Calculations on orthorhombic F6FeZr in Immm with r²SCAN+U yield a magnetic moment per atom of 0.00 μB/atom.
Calculations on AlB2-type ScB2 in P6/mmm (+4.5% shear strain between [11-20] and [0001]) with DFT-r2SCAN yield an electron-phonon resistivity at 300 K of 9.0 μΩ cm. As measured, unstrained ScB2 (P6/mmm) has a resistivity of 55 μΩ cm (293 K, approximate, read from a figure).
With DFT-r2SCAN, we obtain for HgZn3S4 in I-42m a mass density of 5.19 g/cc, an energy above the convex hull of competing phases of 17 meV/atom and an E_coh of 2.87 eV/atom.
Calculations on the (110) surface of Ru2FeSi in Fm-3m (6.3 Å film) with DFT-PBEsol yield a surface formation energy of 2.68 J m-2.
With DFT-PBEsol, we obtain for tetragonal Al3As2Sb in I-4m2 a volume per atom of 24.9 Å3/atom.
With DFT-r2SCAN, we obtain for trigonal F2OSr2 in P-3m1 a mass density of 4.60 g/cc, an energy above the convex hull of competing phases of 53 meV/atom and an E_coh of 5.32 eV/atom.
With DFT-r2SCAN, we obtain for tetragonal LaRhSi3 in I4mm a mass density of 6.01 g/cc, an energy above the convex hull of competing phases of -57 meV/atom, an E_coh of 5.53 eV/atom and a DOS(EF) of 0.35 per eV per atom.
With Boltzmann equation in r²SCAN, we obtain for tetragonal B2S4Sr in I422 (temperature: 300) an average lattice thermal conductivity at 300 K from the Boltzmann transport equation with r2SCAN of 9.76 W/m·K.